First-principles data

r2SCAN with HSE06 band edges run on a-ZrO₂ covered by Mo₃Zr (remark: a learned potential made the glass; doubtful) finished: p-type Schottky barrier = 4.114 eV
r2SCAN meta-GGA run on Pd₂K₃H₄ (Cmcm) finished: DOS at the Fermi level = 0.18 per eV per atom
r2SCAN with spin–orbit coupling run on Heusler SnTiCo₂ (Fm3̄m) finished: magnetization due to electron spin = 0.42 T; vs measured: saturation moment per atom 0.49 μB (full Heusler)
r2SCAN+rVV10 run on RhRb₄AsCl₁₂ (P4/mmm) finished: DOS at the Fermi level = 0.27 per eV per atom